According to r2SCAN, AgInGa<sub>2</sub> (#12) has an interband ε2 (3 eV) of 8.5 and an interband ε2 (5 eV) of 2.4.

According to r2SCAN, Pd<sub>5</sub>Ag<sub>7</sub> (#12) has an interband ε2 (3 eV) of 9.7 and an interband ε2 (5 eV) of 4.4.

At the r2SCAN level, Zr<sub>8</sub>Zn (#139) shows an interband ε2 (0.5 eV) of 118, an interband ε2 (0.75 eV) of 73, an interband ε2 (1 eV) of 59, an interband ε2 (1.25 eV) of 37, an interband ε2 (1.5 eV) of 27 and an interband ε2 (2 eV) of 18.

According to r2SCAN+rVV10, Ag4Te3 (Fd-3m) has an interband ε2 (0.5 eV) of 43, an interband ε2 (0.75 eV) of 45, an interband ε2 (1 eV) of 29, an interband ε2 (1.25 eV) of 12, an interband ε2 (1.5 eV) of 13 and an interband ε2 (2 eV) of 0.66.

At the r2SCAN level, Y<sub>2</sub>CoPdAl<sub>4</sub> (#38) shows an interband ε2 (0.5 eV) of 51, an interband ε2 (0.75 eV) of 33, an interband ε2 (1 eV) of 20, an interband ε2 (1.25 eV) of 22, an interband ε2 (1.5 eV) of 26 and an interband ε2 (2 eV) of 18.

According to r2SCAN, La<sub>2</sub>IrPtIn<sub>4</sub> (#38) has an interband ε2 (0.5 eV) of 57, an interband ε2 (0.75 eV) of 29, an interband ε2 (1 eV) of 21, an interband ε2 (1.25 eV) of 22, an interband ε2 (1.5 eV) of 21 and an interband ε2 (2 eV) of 22.

At the r2SCAN+rVV10 level, CdBiSb (#1) shows an interband ε2 (0.5 eV) of 96, an interband ε2 (0.75 eV) of 63, an interband ε2 (1 eV) of 54, an interband ε2 (1.25 eV) of 51, an interband ε2 (1.5 eV) of 44 and an interband ε2 (2 eV) of 23.

According to r2SCAN, BaPtZn2Ge (I4mm) has an interband ε2 (0.5 eV) of 18, an interband ε2 (0.75 eV) of 29, an interband ε2 (1 eV) of 27, an interband ε2 (1.25 eV) of 22, an interband ε2 (1.5 eV) of 25 and an interband ε2 (2 eV) of 23.

According to r2SCAN, CaMg2Zn6 (P6/mmm) has an interband ε2 (3 eV) of 8.2 and an interband ε2 (5 eV) of 3.6.

According to r2SCAN, Mg3In3Sn2 (Pmmm) has an interband ε2 (3 eV) of 9.4 and an interband ε2 (5 eV) of 1.5.

According to r2SCAN, Sc<sub>4</sub>GeTe<sub>3</sub> (#139) has an interband ε2 (0.5 eV) of 15, an interband ε2 (0.75 eV) of 11, an interband ε2 (1 eV) of 6.6, an interband ε2 (1.25 eV) of 7.0, an interband ε2 (1.5 eV) of 8.1 and an interband ε2 (2 eV) of 9.4.

At the r2SCAN level, Sc<sub>2</sub>GaAl (#123) shows an interband ε2 (3 eV) of 16 and an interband ε2 (5 eV) of 6.9.